DFT results

## monoclinic SrI2·2H2O (C2/c)
r²SCAN results
calculated electronic band gap: 4.02 eV

## Pt2Cu3Au (P4/mmm)
r²SCAN results
number of 5d electrons per platinum atom in filled states: 9.2
mean energy of the filled platinum 5d states measured from the Fermi level: -2.97 eV
number of 3d electrons per copper atom in filled states: 9.7
mean energy of the filled copper 3d states measured from the Fermi level: -2.35 eV
number of 5d electrons per gold atom in filled states: 9.7
mean energy of the filled gold 5d states measured from the Fermi level: -4.77 eV

## cubic SrO (100) deposited on cubic LiCl (100)
r²SCAN+rVV10 results
interface separation energy: 0.719 J m⁻²
shortest interatomic distance across the interface: 2.35 Å
interfacial dipole energy: -2.68 eV

## double perovskite La2MgIrO6
r²SCAN results
effective mass mn* for electrons 17° away from the c axis: 1.8 m_0
effective electron mass at 17° to the a* axis: 5.9 m_0
electron effective mass along b: 14 m_0

## orthorhombic ScAlTe3 (scandium aluminum telluride) (Ama2), (0 1 0) surface, outermost layer Te, subsurface Te and Al, from the bulk band edges
HSE results
surface ionization potential (IP): 5.56 eV

## double perovskite lanthanum magnesium titanate
DD-r²SCANH with spin-orbit coupling results
calculated electronic band gap: 5.61 eV

## orthorhombic Sc3TaO7 (scandium tantalum oxide) (Cmcm)
r²SCAN results
ΔEf: -3.54 eV atom⁻¹

## rhombohedral zirconyl nitrate (R-3)
r²SCAN+rVV10 results
net magnetization: 0.00 μB/atom

## tetragonal Th2RuIr3Si4 (thorium ruthenium iridium silicide) (P-4m2)
r²SCAN results
L* (CIELAB colour): 73
CIE a*: 0.00
yellowness (b*): -1
C*ab: 1

## tetragonal ordered PbS0.25Se0.5Te0.25 (P4/mmm)
GGA-PBEsol results
bulk modulus: 52 GPa

## monoclinic Ca-Au-Ga compound Ca2Au7Ga2 (C2/m)
r²SCAN results
interband imaginary permittivity ε″ at 3 eV: 6.0
interband imaginary permittivity ε″ at 5 eV: 5.5

## orthorhombic Ta2P3Se8 (Pbam)
r²SCAN+rVV10 results
mean Bader effective charge QB of Ta: 1.78 e
mean Bader effective charge QB of P: 0.09 e
mean Bader effective charge QB of Se: -0.48 e

## tetragonal Sr-Mg-Ag compound Sr2MgAg7 (P-4m2)
r²SCAN results
Ag–Ag nearest-neighbor distance: 2.73 Å
first-neighbor distance r(Mg–Ag): 2.81 Å
first-neighbor distance r(Sr–Ag): 3.30 Å

## orthorhombic Ti-Nb-Zn compound Ti2Nb3Zn3 (Pmmm)
r²SCAN results
elastic shear modulus: 52.7 GPa
elastic modulus (E): 140 GPa
Poisson ratio: 0.33
crystal density: 7.34 g/cm3
bulk modulus: 139 GPa
AU: 2.5

## tetragonal CmMnAsO (P4/nmm)
r²SCAN results
electron effective mass in the ab plane: 2.3 m_0
electron m* (∥ c): 20 m_0

## cubic Ir-Cu-Al compound IrCuAl2 (Fm-3m)
r²SCAN results
ΔEf: -0.64 eV atom⁻¹

## cubic Pt (110) deposited on cubic PoO2 (110)
r²SCAN+rVV10 results
shortest interatomic distance across the interface: 2.13 Å
interfacial dipole energy: 1.65 eV

## orthorhombic Ba-Mg-Bi compound Ba2MgBi2 (Cmc21), Ba vacancy, 4a (0, 0.03, 0), allowed μi giving the lowest defect ΔHf
r²SCAN+rVV10 with HSE06 band edges results
remark: further charges may be stable
ΔEf(q = +4) with the Fermi energy at the VBM: 3.20 eV
ΔEf(q = +3) with the Fermi energy at the VBM: 2.58 eV
ΔEf(q = +2) with the Fermi energy at the VBM: 2.32 eV
ΔEf(q = +1) with the Fermi energy at the VBM: 2.74 eV
ΔEf(q = 0) with the Fermi energy at the VBM: 2.48 eV
ΔEf(q = -1) with the Fermi energy at the VBM: 2.55 eV

## rhombohedral Ti-Ni-Rh compound Ti4Ni3Rh (R-3m)
r²SCAN results
Rh-site Vzz: -3.17 ×10²¹ V/m²
asymmetry parameter η of the Rh EFG tensor: 0.00

## tetragonal BaPd4SnAs2 (barium palladium tin arsenide) (P4/mmm)
r²SCAN results
density of electronic states at εF: 0.48 per eV per atom

## orthorhombic TiRu6Si5 (titanium ruthenium silicide) (Cmmm)
r²SCAN results
Ti-site Vzz: -0.37 ×10²¹ V/m²
asymmetry parameter η of the Ti EFG tensor: 0.67
Ti quadrupolar coupling constant CQ (absolute value): 2.19 MHz
position of the highest-frequency peak in the titanium NQR spectrum: 0.447 MHz

## monoclinic C16H10HgN4S4 (C2)
HSE results
calculated electronic band gap: 3.44 eV

## Al2TiBr8 (C2/c)
r²SCAN+U+rVV10 results
stiffness coefficient c46: -2.6 GPa

## T2-MgAl2C2 (P-3m1)
HSE results
net magnetization: 0.00 μB/atom